| formula | space group | theory | result |
|---|---|---|---|
| Ca2Pd3In | R-3m, rhombohedral | MACE-MPA-0 (machine-learned potential) | cell volume (hexagonal axes, Z = 3) 374.8 Å³ |
| Hf2B3C | Imm2 | PET-OMAD-S (machine-learned potential) | volume of the conventional unit cell (12 atoms) 113.1 Å³ |
| AuIn2SnBi | P3m1 | BLYP | unit cell volume 161.3 Å³; number of atoms in the cell 5 |
| LiY3SiSe6S | P63, hexagonal | DFT-r2SCAN | unit cell volume (24 atoms) 540.5 Å³ |
| Fe4Co5 | I4/mmm, tetragonal | DFT-r2SCAN | conventional cell volume 204.5 Å³; number of formula units Z 2; volume per atom 11.36 Å³ |
| AgZrPO5 | C2/c, monoclinic | DFT-PBEsol | cell volume 427.5 Å³; number of formula units Z 4 |
| Li15Mn4O(PO4)3P4 | P-42m | DFT-HSE06 | unit cell volume (Z = 1) 464.5 Å³ |
| HfNiCuAl | P-6m2 | DFT-r2SCAN | cell volume 116.6 Å³; number of formula units Z 2 |
| Ta2RuB2 | P4/mnc, tetragonal | DFT-PBE | volume of the conventional unit cell (Z = 4) 238.2 Å³; volume per atom 11.91 Å³ |
| IrPtNi2Si4 | Pm, monoclinic | DFT-PBEsol | cell volume (8 atoms) 106.2 Å³ |
| Gd2Rh3Al | R-3m, rhombohedral | rVV10+U | volume of the unit cell (hexagonal axes) 336.1 Å³; number of formula units Z 3 |
| ScB4 | P4/mbm, tetragonal | DFT-r2SCAN | unit cell volume (20 atoms) 187.6 Å³ |
| BaGaSi | P-6m2, hexagonal | GAM | volume of the conventional unit cell 83.29 Å³; number of atoms in the cell 3; volume per atom 27.76 Å³ |
| YZn2AlSe5 | R3m | optB86b-vdW | cell volume V (hexagonal axes) 669.6 Å³; number of formula units Z 3 |
| BaLu2O4 | Pnma, orthorhombic | DFT-r2SCAN | volume of the unit cell (Z = 4) 415.2 Å³; volume per atom 14.83 Å³ |
| Cu4HgF12 | Immm, orthorhombic | DFT-r2SCAN | cell volume V (Z = 2) 437.2 Å³ |